{"compound": "In₇N₂PAs₄", "space_group": "Imm2", "method": "r2SCAN", "cell volume V [Å³]": 666.4, "number of formula units Z": 2}
{"compound": "Ag₃VSSe₃", "space_group": "R3m", "method": "LDA", "cell volume V (hexagonal axes, 24 atoms) [Å³]": 629.8}
{"compound": "Ba₂PtH₄", "space_group": "I4/mmm", "method": "r2SCAN", "cell volume V [Å³]": 262.2, "number of formula units Z": 2, "volume per atom [Å³]": 18.73}
{"compound": "Al₄SiC₂", "space_group": "P6₃/mmc", "method": "r2SCAN", "cell volume V [Å³]": 175.0, "number of atoms in the cell": 14}
{"compound": "ScGaSe2Te", "space_group": "R3m", "method": "PBE+D3(BJ)", "cell volume V (hexagonal axes) [Å³]": 363.5, "number of formula units Z": 3}
{"compound": "Hf2ZrNbO8", "space_group": "P2", "method": "PBE", "cell volume V (12 atoms) [Å³]": 168.8}
{"compound": "BaPtNiAs₂", "space_group": "I-4m2", "method": "PBEsol", "cell volume V [Å³]": 206.4, "number of formula units Z": 2}
{"compound": "Nd₂NiO₄", "space_group": "I4/mmm", "method": "r2SCAN+U", "cell volume V [Å³]": 180.6, "number of atoms in the cell": 14, "volume per atom [Å³]": 12.90}
{"compound": "L12 HfAl₃", "method": "PBEsol", "cell volume V [Å³]": 66.72, "number of formula units Z": 1}
{"compound": "Nb₁₄C₆NTe₇Se₇", "space_group": "P3", "method": "r2SCAN+rVV10", "cell volume V (35 atoms) [Å³]": 646.4}
{"compound": "KS₃", "space_group": "C2", "method": "PBEsol", "cell volume V (Z = 4) [Å³]": 471.0}
{"compound": "Cr₂Pt₄Ge", "space_group": "I4/mmm", "method": "PBE", "cell volume V [Å³]": 218.1, "number of atoms in the cell": 14, "volume per atom [Å³]": 15.58}